compound & space group & functional & reflectance (450 nm) [%] & reflectance (550 nm) [%] & reflectance (633 nm) [%] & reflectance (650 nm) [%] \\
\hline
rhombohedral Ca$_2$Au$_6$Al$_3$ & #167 & DFT (r2SCAN) & 53 & 60 & 64 & 65 \\
orthorhombic MgCu$_5$Au$_6$ & #71 & DFT (r2SCAN) & 50 & 64 & 79 & 82 \\
Pd6In5Sn & Cmmm & DFT (r2SCAN) & 46 & 54 & 58 & 60 \\
tetragonal BaAg$_2$Sn$_2$ & #129 & DFT (r2SCAN) & 43 & 39 & 54 & 57 \\
tetragonal LaAuZn$_3$ & #107 & DFT (r2SCAN) & 52 & 59 & 62 & 65 \\
tetragonal Y$_2$CuAu$_3$Si$_4$ & #115 & DFT (r2SCAN) & 53 & 55 & 55 & 53 \\
tetragonal Ba$_2$MgPt$_4$In$_3$ & #115 & DFT (r2SCAN) & 41 & 58 & 64 & 64 \\
La2Pd3P & Fmmm & DFT (r2SCAN) & 44 & 44 & 48 & 49 \\
hexagonal AgAuIn$_2$O$_4$ & #187 & DFT (r2SCAN) & 23 & 20 & 19 & 18 \\
ZrFeBC & P4/nmm & DFT (r2SCAN) & 48 & 56 & 56 & 56 \\
orthorhombic La$_2$NiZn$_5$ & #63 & DFT (r2SCAN) & 57 & 60 & 62 & 63 \\
LaIn5Al & P4/mmm & DFT (r2SCAN) & 62 & 67 & 72 & 73 \\
tetragonal YCu$_2$GaAl & #129 & DFT (r2SCAN) & 45 & 42 & 66 & 69 \\
hexagonal BaMn$_2$Al$_9$ & #191 & DFT (r2SCAN) & 52 & 54 & 56 & 56 \\
trigonal Sn$_3$SeS$_2$ & #164 & r2SCAN+rVV10 & 63 & 58 & 56 & 55 \\
trigonal Na$_2$Tl$_7$ & #162 & DFT (r2SCAN) & 75 & 78 & 78 & 78 \\
hexagonal SnTaTe$_2$ & #187 & r2SCAN+rVV10 & 39 & 42 & 47 & 48 \\
La8RuRh2 & C2/m & DFT (r2SCAN) & 51 & 55 & 58 & 59 \\
hexagonal SrRh$_3$Si$_2$ & #191 & DFT (r2SCAN) & 51 & 62 & 61 & 62 \\
hexagonal LaPdGe & #187 & DFT (r2SCAN) & 38 & 36 & 45 & 48 \\
AgIn4F12 & I4/mmm & DFT (r2SCAN) & 0.0 & 1 & 8 & 12 \\
monoclinic La$_6$As$_3$Se$_2$S & #12 & r2SCAN+rVV10 & 28 & 26 & 17 & 15 \\
tetragonal Au$_5$Zn$_4$In & #123 & DFT (r2SCAN) & 79 & 76 & 76 & 76 \\
Ru2Ge & Pnma & DFT (r2SCAN) & 58 & 62 & 62 & 62 \\
orthorhombic Ba$_3$LaSe$_4$ & #65 & r2SCAN+rVV10 & 16 & 11 & 8 & 7 \\
Rh2MnSi & P4/mmm & DFT (r2SCAN) & 51 & 54 & 58 & 57 \\
tetragonal TiAg$_3$Zn$_{12}$ & #123 & DFT (r2SCAN) & 73 & 75 & 71 & 71 \\
La2GeSi & Cmc21 & DFT (r2SCAN) & 42 & 44 & 45 & 45 \\
BaCaZn2Ge2 & P-3m1 & DFT (r2SCAN) & 43 & 49 & 53 & 54 \\
Ca3Pt4Sn4 & I-43m & DFT (r2SCAN) & 49 & 50 & 52 & 52 \\
trigonal LiPdGa & #164 & DFT (r2SCAN) & 50 & 60 & 75 & 75 \\
monoclinic HfTaTe$_4$ & #12 & r2SCAN+rVV10 & 29 & 30 & 37 & 38 \\